IrNiSi2 [Pm] / MACE-MPA-0 (machine-learned potential) / cell volume (Z = 4) 214.5 Å³
tetragonal Si₂GeC [P4̄m2] / DFT (r2SCAN) / cell volume (4 atoms) 60.79 Å³
orthorhombic WNbSiGe [Pmm2] / DFT-PBE / cell volume 130.3 Å³ / number of formula units Z 2
tetragonal ordered Cd₀.₅Zn₀.₅O [P4̄m2] / PBE+U / cell volume 56.64 Å³ / number of atoms in the cell 4